Ti5FeZn4 (space group #123) by r2SCAN meta-GGA → mean atomic volume 15.0 Å^3/atom
Li3CeBi2 (space group #164) by r2SCAN+rVV10 → elongation of the Wulff polyhedron 1, Wulff shape flatness 1.19, dominant facet family's share of the equilibrium crystal shape (ECS) area 72 %, weighted surface energy γ̄ (Wulff shape) 0.631 J/m², formation energy ΔEf for a 5 nm crystallite -0.699 eV per atom, equilibrium crystal shape (ECS) sphericity Ψ 0.86
Co3B7O13I (space group #161), at 600 K by r2SCAN+U → cutoff frequency for 50% of the phonon heat transport 70 cm-1, cutoff frequency for 90% of the phonon heat transport 465 cm-1
Sc3SnS6 (space group #148), at 600 K by r2SCAN meta-GGA → κL,a 1.9 W/m·K, lattice thermal conductivity κl in the b direction 1.9 W/m·K, lattice thermal conductivity κl in the c direction 2.0 W/m·K
AuCu2SiS4 (space group I-42m) by DFT (PBEsol) → E_form -0.37 eV per atom
SnSi7 (space group Cm) by GFN1-xTB (tight binding) (remark: without LO-TO splitting) → top zone-centre optical mode 469 cm-1
ZrMnAl (space group #74) by r2SCAN meta-GGA → plasma energy 3.29 eV, rms electron group velocity at EF 3.23 ×10⁵ m/s, interconnect figure of merit ρλ 16.1 ×10⁻¹⁶ Ω m², minimum plasma energy ħω_p 2.86 eV, ħω_p (max) 3.70 eV, figure of merit ρλ along the optimal transport axis 13.1 ×10⁻¹⁶ Ω m²
CePtAl (space group Pnma) by r2SCAN meta-GGA → E_form -1.11 eV per atom
La2ZrTiIr2 (space group #72) by r2SCAN meta-GGA → Vzz(La) 2.66 ×10²¹ V/m², abs(CQ) for La 13.3 MHz, highest La NQR frequency 2.82 MHz, Vzz(Zr) 6.66 ×10²¹ V/m², electric field gradient asymmetry η at the zirconium nucleus 0.61
TiO2 (space group #60) by r2SCAN meta-GGA → energy above the convex hull 16 meV per atom, cohesive energy Ec 6.77 eV per atom, ρ 4.28 g/cm^3; vs experiment: TiO2 (phase not stated): cohesive energy = 1916 kJ/mol (atomization enthalpy from thermochemical formation enthalpies), density = 4.1 g/cm³
SrBe2N2 (space group #140), native N interstitial by r2SCAN with HSE06 band edges → no-phonon line energy for hole trapping by the defect in charge state -1 1.54 eV, classical activation energy for non-radiative capture of a hole by the defect with charge -1 0.15 eV
Zr4Mo (space group #12) by DFT (PBEsol) → ρ(300 K) 66.3 μΩ-cm
Ag2TeO4 (space group #12), at 300 K by r2SCAN meta-GGA → cutoff frequency for 50% of the phonon heat transport 90 cm-1, cutoff frequency for 90% of the phonon heat transport 297 cm-1
EuYbInS4 (space group #62) by r2SCAN+rVV10 → modulus of the Eu atomic spin moment with SO coupling 6.52 μ_B, modulus of the Yb atomic spin moment with SO coupling 0.46 μ_B, total spin magnetic moment with spin-orbit coupling 6.09 μB per formula unit
SrAu4P2 (space group #166) by DFT (PBEsol) (remark: without LO-TO splitting) → top zone-centre optical mode 226 cm-1
SiSe2 (space group #72), +0.75% uniaxial strain along [100] by r2SCAN+D3(BJ) (remark: doubtful: it relaxed to a cell whose proportions differ from the given one's by over 8%) → effective mass of electrons 0.67 m_e
CuPN2 (space group I-42d) by HSE06 hybrid DFT → calculated smallest valence-to-conduction band separation at the same k-point 3.66 eV
half-Heusler NbFeSb(110)/cubic ZnTe(110) junction by r2SCAN+rVV10 → work of separation 2.00 J/m², minimum distance across the interface d_min 2.55 angstrom, interface dipole Δ 0.07 eV
KClO3 (space group #62), (100) surface plane, O termination above Cl by r2SCAN meta-GGA → vertical relaxation of surface oxygen (negative towards the centre of the slab) -0.09 angstrom
ZnCN2 (space group #5), Zr replacing Zn, 1 in 8 by PET-OMat-S+D3(BJ) (machine-learned potential) → substitution energy -0.63 eV
tetragonal AgInS2(101)/tetragonal CuInSe2(101) interface by r2SCAN+rVV10 (remark: not checked against measurements) → valence band offset ΔEv (positive if lower in the substrate) -0.75 eV, conduction band offset ΔEc (positive if lower in the substrate) 0.02 eV
TiV5Si2 (space group P-4m2) by r2SCAN meta-GGA → ρ 5.63 g/cm^3, ΔE vs. competing phases 63 meV per atom, cohesive energy Ec 5.14 eV per atom, density of states at the Fermi level 1.23 per eV per atom
C14H17N5 (space group #2) by r2SCAN+rVV10 → energy above the convex hull 163 meV per atom, cohesive energy Ec 4.82 eV per atom, ρ 1.39 g/cm^3
GdCuO2 (space group #166) by r2SCAN meta-GGA (remark: without LO-TO splitting) → top zone-centre optical mode 672 cm-1